Calculations on monoclinic NaNbV2O8 (sodium niobium vanadium oxide) [No. 4] with r2SCAN+rVV10 yield a cell volume (24 atoms) of 303.8 Å³.
Calculations on orthorhombic Cu2GeTe2S [No. 44] with r²SCAN yield a cell volume (12 atoms) of 285.1 Å³.
With r²SCAN, we obtain for tetragonal intermetallic YAu2In [No. 139] a cell volume (Z = 2) of 167.9 Å³.
Calculations on triclinic ordered Zn0.5Cd0.5N6 [No. 1] with HSE06 yield a cell volume of 226.7 Å³, a number of atoms in the cell of 14 and a volume per atom of 16.19 Å³.
Calculations on triclinic Ag2CdBr2I2 [No. 1] with optB88-vdW yield a cell volume (Z = 1) of 245.0 Å³.
Calculations on 15R-zinc sulfide with GGA-PBE yield a cell volume (hexagonal axes, Z = 15) of 605.7 Å³.
With GGA-PBEsol, we obtain for rhombohedral Ba2CuO2Br [No. 166] a cell volume (hexagonal axes, Z = 3) of 454.6 Å³.
Calculations on trigonal CsCu3Co4Ge2O12 [No. 150] with r2SCAN+U yield a cell volume (Z = 1) of 269.1 Å³.
With r²SCAN, we obtain for monoclinic Ca4Rh3C5 (calcium rhodium carbide) [No. 12] a cell volume (Z = 2) of 405.6 Å³.
Calculations on 2H-chromium diselenide with r2SCAN+rVV10 yield a cell volume of 121.4 Å³ and a number of atoms in the cell of 6.
With r²SCAN, we obtain for tetragonal CsSc8Ge4N3 [No. 123] a cell volume of 329.6 Å³ and a number of formula units Z of 1.
Calculations on orthorhombic barium bromide with r2SCAN+rVV10 yield a cell volume (12 atoms) of 403.0 Å³ and a volume per atom of 33.58 Å³.
With r²SCAN, we obtain for monoclinic Cd4HgTe2Se3 [No. 8] a cell volume of 629.2 Å³ and a number of formula units Z of 2.
Calculations on TaVGe2 [C2/m] with r²SCAN yield a cell volume (Z = 4) of 273.3 Å³.
Calculations on hexagonal KCuP (potassium copper phosphide) [No. 194] with r²SCAN yield a cell volume of 135.4 Å³ and a number of formula units Z of 2.
Calculations on RuCoNiSi6 [Imm2] with GGA-PBE yield a cell volume (18 atoms) of 247.0 Å³.